Calculated properties

| Compound | Space group | Theory | Result |
|---|---|---|---|
| Y4IrAg | F-43m | DFT (r2SCAN) | cell volume 2470 Å³; number of formula units Z 16 |
| CuAgAu2Ga4O8 | C2/m | DFT (r2SCAN) | unit cell volume 375.0 Å³; number of atoms in the cell 32 |